First-principles data

Sc2ZrPtO [P4/mmm] | r2SCAN meta-GGA | states at Fermi level with spin-orbit coupling 0.75 per eV per atom | cohesive energy with spin-orbit coupling 6.09 eV/atom
CsPd2Hg [R-3m] | r2SCAN meta-GGA | states at Fermi level with spin-orbit coupling 0.29 per eV per atom
Sc3Au5 [P4/mmm] | r2SCAN meta-GGA | states at Fermi level with spin-orbit coupling 0.44 per eV per atom
Y3IrGa3 [C2/m] | r2SCAN meta-GGA | states at Fermi level with spin-orbit coupling 0.40 per eV per atom
Ca2NiIrZn [Imm2] | r2SCAN meta-GGA | states at Fermi level with spin-orbit coupling 0.40 per eV per atom | cohesive energy with spin-orbit coupling 3.68 eV/atom
Sr2LaPt9 [R-3m] | r2SCAN meta-GGA | states at Fermi level with spin-orbit coupling 0.58 per eV per atom
Pd2Au5In [Pbam] | r2SCAN meta-GGA | states at Fermi level with spin-orbit coupling 0.26 per eV per atom